Simulation summary

compound	symmetry	method	result
tetragonal tantalum manganese nitride Ta₃Mn₃N	I4₁md	r2SCAN	nitrogen electric field gradient (Vzz) -0.26 ×10²¹ V/m²; asymmetry parameter η of the N EFG tensor 0.66; modulus of the nitrogen nuclear quadrupole coupling e²Qq/h 0.130 MHz; highest nuclear quadrupole resonance frequency of nitrogen 0.119 MHz
monoclinic La-Ir-In compound LaIrIn	C2/m	r2SCAN	lanthanum electric field gradient (Vzz) 5.45 ×10²¹ V/m²; modulus of the lanthanum nuclear quadrupole coupling e²Qq/h 27.2 MHz; highest nuclear quadrupole resonance frequency of lanthanum 5.72 MHz; indium electric field gradient (Vzz) 12.3 ×10²¹ V/m²; asymmetry parameter η of the In EFG tensor 0.90
TlCl2	I41/a	r2SCAN+rVV10	chlorine electric field gradient (Vzz) 20.3 ×10²¹ V/m²; asymmetry parameter η of the Cl EFG tensor 0.10; modulus of the chlorine nuclear quadrupole coupling e²Qq/h 40.1 MHz; highest nuclear quadrupole resonance frequency of chlorine 20.1 MHz
KEuO2	P63/mmc	r2SCAN	potassium electric field gradient (Vzz) -3.56 ×10²¹ V/m²; asymmetry parameter η of the K EFG tensor 0.00; modulus of the potassium nuclear quadrupole coupling e²Qq/h 5.20 MHz; highest nuclear quadrupole resonance frequency of potassium 2.60 MHz; oxygen electric field gradient (Vzz) 1.50 ×10²¹ V/m²; asymmetry parameter η of the O EFG tensor 0.00
tetragonal platinum silver boride Pt₂AgB₂	I4/mmm	r2SCAN	silver electric field gradient (Vzz) 7.65 ×10²¹ V/m²; asymmetry parameter η of the Ag EFG tensor 0.00; boron electric field gradient (Vzz) -0.97 ×10²¹ V/m²; asymmetry parameter η of the B EFG tensor 0.00; modulus of the boron nuclear quadrupole coupling e²Qq/h 0.948 MHz; highest nuclear quadrupole resonance frequency of boron 0.474 MHz
NiCrCl6	P-31m	r2SCAN+U+rVV10	nickel electric field gradient (Vzz) 0.07 ×10²¹ V/m²; asymmetry parameter η of the Ni EFG tensor 0.00; modulus of the nickel nuclear quadrupole coupling e²Qq/h 0.292 MHz; highest nuclear quadrupole resonance frequency of nickel 0.146 MHz; chromium electric field gradient (Vzz) -1.40 ×10²¹ V/m²; asymmetry parameter η of the Cr EFG tensor 0.00
orthorhombic La-Zn compound LaZn₆	Pnma	r2SCAN	lanthanum electric field gradient (Vzz) -3.88 ×10²¹ V/m²; asymmetry parameter η of the La EFG tensor 0.15; modulus of the lanthanum nuclear quadrupole coupling e²Qq/h 19.3 MHz; highest nuclear quadrupole resonance frequency of lanthanum 4.13 MHz
triclinic K₂ScP₂S₇	P-1	r2SCAN+rVV10	scandium electric field gradient (Vzz) -1.76 ×10²¹ V/m²; asymmetry parameter η of the Sc EFG tensor 0.74; modulus of the scandium nuclear quadrupole coupling e²Qq/h 9.38 MHz; highest nuclear quadrupole resonance frequency of scandium 1.89 MHz
rhombohedral Bi₃O₄F	R-3m	r2SCAN	fluorine electric field gradient (Vzz) 1.52 ×10²¹ V/m²; asymmetry parameter η of the F EFG tensor 0.00
orthorhombic sodium gold oxide NaAuO₂	Cmcm	r2SCAN	sodium electric field gradient (Vzz) -0.75 ×10²¹ V/m²; asymmetry parameter η of the Na EFG tensor 0.63; modulus of the sodium nuclear quadrupole coupling e²Qq/h 1.89 MHz; highest nuclear quadrupole resonance frequency of sodium 1.01 MHz; oxygen electric field gradient (Vzz) -14.9 ×10²¹ V/m²; asymmetry parameter η of the O EFG tensor 0.24
tetragonal Pd-Au-Ga compound Pd₂AuGa₂	P4/mbm	r2SCAN	palladium electric field gradient (Vzz) -2.50 ×10²¹ V/m²; asymmetry parameter η of the Pd EFG tensor 0.68; modulus of the palladium nuclear quadrupole coupling e²Qq/h 39.8 MHz; highest nuclear quadrupole resonance frequency of palladium 11.1 MHz; gallium electric field gradient (Vzz) -3.40 ×10²¹ V/m²; asymmetry parameter η of the Ga EFG tensor 0.45
tetragonal Cs₂NpBr₅Cl	I4mm	r2SCAN+U	cesium electric field gradient (Vzz) 0.79 ×10²¹ V/m²; asymmetry parameter η of the Cs EFG tensor 0.05; modulus of the cesium nuclear quadrupole coupling e²Qq/h 0.066 MHz; highest nuclear quadrupole resonance frequency of cesium 0.014 MHz; chlorine electric field gradient (Vzz) 3.23 ×10²¹ V/m²; asymmetry parameter η of the Cl EFG tensor 0.00
alpha-WB	I4₁/amd	r2SCAN	tungsten electric field gradient (Vzz) -4.22 ×10²¹ V/m²; asymmetry parameter η of the W EFG tensor 0.47; boron electric field gradient (Vzz) -0.36 ×10²¹ V/m²; asymmetry parameter η of the B EFG tensor 0.05; modulus of the boron nuclear quadrupole coupling e²Qq/h 0.354 MHz; highest nuclear quadrupole resonance frequency of boron 0.177 MHz
cubic Sc-Co-Ga compound Sc₁₂Co₆Ga	Im-3	r2SCAN	scandium electric field gradient (Vzz) -1.91 ×10²¹ V/m²; asymmetry parameter η of the Sc EFG tensor 0.93; modulus of the scandium nuclear quadrupole coupling e²Qq/h 10.1 MHz; highest nuclear quadrupole resonance frequency of scandium 1.97 MHz; cobalt electric field gradient (Vzz) 5.41 ×10²¹ V/m²; asymmetry parameter η of the Co EFG tensor 0.73
tetragonal Ba₂ScO₃Br	P4/nmm	r2SCAN	scandium electric field gradient (Vzz) 4.22 ×10²¹ V/m²; asymmetry parameter η of the Sc EFG tensor 0.00; modulus of the scandium nuclear quadrupole coupling e²Qq/h 22.5 MHz; highest nuclear quadrupole resonance frequency of scandium 4.81 MHz; bromine electric field gradient (Vzz) 4.13 ×10²¹ V/m²; asymmetry parameter η of the Br EFG tensor 0.00
orthorhombic calcium platinum zinc germanide CaPtZn₂Ge	Imm2	r2SCAN	calcium electric field gradient (Vzz) 0.23 ×10²¹ V/m²; asymmetry parameter η of the Ca EFG tensor 0.70; modulus of the calcium nuclear quadrupole coupling e²Qq/h 0.228 MHz; highest nuclear quadrupole resonance frequency of calcium 0.046 MHz; germanium electric field gradient (Vzz) 2.76 ×10²¹ V/m²
tetragonal cobalt rhodium silicide Co₂RhSi₂	P4/mbm	r2SCAN	cobalt electric field gradient (Vzz) 4.15 ×10²¹ V/m²; asymmetry parameter η of the Co EFG tensor 0.84; modulus of the cobalt nuclear quadrupole coupling e²Qq/h 42.2 MHz; highest nuclear quadrupole resonance frequency of cobalt 8.35 MHz; rhodium electric field gradient (Vzz) -3.39 ×10²¹ V/m²; asymmetry parameter η of the Rh EFG tensor 0.00
cubic Zn-In-Ga compound Zn₄InGa	F-43m	r2SCAN	zinc electric field gradient (Vzz) -3.10 ×10²¹ V/m²; asymmetry parameter η of the Zn EFG tensor 0.00; modulus of the zinc nuclear quadrupole coupling e²Qq/h 9.16 MHz; highest nuclear quadrupole resonance frequency of zinc 2.75 MHz; indium electric field gradient (Vzz) 0.00 ×10²¹ V/m²; gallium electric field gradient (Vzz) 0.00 ×10²¹ V/m²
orthorhombic francium radium phosphide FrRaP	Pnma	r2SCAN+rVV10	francium electric field gradient (Vzz) 9.16 ×10²¹ V/m²; asymmetry parameter η of the Fr EFG tensor 0.77; radium electric field gradient (Vzz) 15.5 ×10²¹ V/m²; asymmetry parameter η of the Ra EFG tensor 0.36; phosphorus electric field gradient (Vzz) 0.73 ×10²¹ V/m²; asymmetry parameter η of the P EFG tensor 0.16
cubic Na₆(SO₄)₂IF	Fm-3m	r2SCAN	oxygen electric field gradient (Vzz) 13.9 ×10²¹ V/m²; asymmetry parameter η of the O EFG tensor 0.00; modulus of the oxygen nuclear quadrupole coupling e²Qq/h 8.62 MHz; highest nuclear quadrupole resonance frequency of oxygen 2.59 MHz; fluorine electric field gradient (Vzz) 0.00 ×10²¹ V/m²
triclinic magnesium iron oxide Mg₃FeO₄	P-1	r2SCAN+U	iron electric field gradient (Vzz) 18.7 ×10²¹ V/m²; asymmetry parameter η of the Fe EFG tensor 0.21
orthorhombic NaBi(CO₃)₂	Pmc2₁	r2SCAN	sodium electric field gradient (Vzz) 1.05 ×10²¹ V/m²; asymmetry parameter η of the Na EFG tensor 0.73; modulus of the sodium nuclear quadrupole coupling e²Qq/h 2.65 MHz; highest nuclear quadrupole resonance frequency of sodium 1.44 MHz; bismuth electric field gradient (Vzz) 5.65 ×10²¹ V/m²; asymmetry parameter η of the Bi EFG tensor 0.48
monoclinic NbON	P2₁/m	r2SCAN	niobium electric field gradient (Vzz) 4.05 ×10²¹ V/m²; asymmetry parameter η of the Nb EFG tensor 0.42; modulus of the niobium nuclear quadrupole coupling e²Qq/h 31.4 MHz; highest nuclear quadrupole resonance frequency of niobium 5.15 MHz; oxygen electric field gradient (Vzz) -1.81 ×10²¹ V/m²; asymmetry parameter η of the O EFG tensor 0.24
sodalite-type Li₄Ga₃Si₃O₁₂Cl	-	r2SCAN	lithium electric field gradient (Vzz) 0.024 ×10²¹ V/m²; asymmetry parameter η of the Li EFG tensor 0.00; modulus of the lithium nuclear quadrupole coupling e²Qq/h 0.024 MHz; highest nuclear quadrupole resonance frequency of lithium 0.012 MHz; gallium electric field gradient (Vzz) -1.09 ×10²¹ V/m²; asymmetry parameter η of the Ga EFG tensor 0.00
monoclinic manganese chromium niobium telluride MnCrNbTe₄	Cm	r2SCAN	manganese electric field gradient (Vzz) -2.34 ×10²¹ V/m²; asymmetry parameter η of the Mn EFG tensor 0.88; modulus of the manganese nuclear quadrupole coupling e²Qq/h 18.7 MHz; highest nuclear quadrupole resonance frequency of manganese 5.05 MHz; chromium electric field gradient (Vzz) 0.98 ×10²¹ V/m²; asymmetry parameter η of the Cr EFG tensor 0.09
Eu4P2I3	P-3m1	r2SCAN+rVV10	phosphorus electric field gradient (Vzz) 0.30 ×10²¹ V/m²; asymmetry parameter η of the P EFG tensor 0.00
orthorhombic YBO₂Te	Cmc2₁	r2SCAN	yttrium electric field gradient (Vzz) -6.58 ×10²¹ V/m²; asymmetry parameter η of the Y EFG tensor 0.58; boron electric field gradient (Vzz) 2.49 ×10²¹ V/m²; asymmetry parameter η of the B EFG tensor 0.54; modulus of the boron nuclear quadrupole coupling e²Qq/h 2.44 MHz; highest nuclear quadrupole resonance frequency of boron 1.28 MHz
monoclinic V-Co-Ni compound V₂Co₄Ni₃	C2/m	r2SCAN	vanadium electric field gradient (Vzz) 0.38 ×10²¹ V/m²; asymmetry parameter η of the V EFG tensor 0.88; modulus of the vanadium nuclear quadrupole coupling e²Qq/h 0.473 MHz; highest nuclear quadrupole resonance frequency of vanadium 0.093 MHz
hexagonal Y-Cu-Al compound Y₃CuAl₅	P-62m	r2SCAN	yttrium electric field gradient (Vzz) -5.30 ×10²¹ V/m²; asymmetry parameter η of the Y EFG tensor 0.17; copper electric field gradient (Vzz) 0.10 ×10²¹ V/m²; asymmetry parameter η of the Cu EFG tensor 0.00; modulus of the copper nuclear quadrupole coupling e²Qq/h 0.524 MHz; highest nuclear quadrupole resonance frequency of copper 0.262 MHz
hexagonal Hf-Zr compound HfZr₃	P6₃/mmc	r2SCAN	hafnium electric field gradient (Vzz) 9.17 ×10²¹ V/m²; asymmetry parameter η of the Hf EFG tensor 0.00; modulus of the hafnium nuclear quadrupole coupling e²Qq/h 747 MHz; highest nuclear quadrupole resonance frequency of hafnium 160 MHz; zirconium electric field gradient (Vzz) 4.70 ×10²¹ V/m²; asymmetry parameter η of the Zr EFG tensor 0.18
trigonal sodium scandium tin bromide NaScSnBr₆	P-31c	r2SCAN+rVV10	sodium electric field gradient (Vzz) 0.129 ×10²¹ V/m²; asymmetry parameter η of the Na EFG tensor 0.00; modulus of the sodium nuclear quadrupole coupling e²Qq/h 0.324 MHz; highest nuclear quadrupole resonance frequency of sodium 0.162 MHz; scandium electric field gradient (Vzz) -0.069 ×10²¹ V/m²; asymmetry parameter η of the Sc EFG tensor 0.00
hexagonal Ca-Ni-Ga compound CaNi₄Ga₆	P-6m2	r2SCAN	calcium electric field gradient (Vzz) -1.53 ×10²¹ V/m²; asymmetry parameter η of the Ca EFG tensor 0.00; modulus of the calcium nuclear quadrupole coupling e²Qq/h 1.51 MHz; highest nuclear quadrupole resonance frequency of calcium 0.324 MHz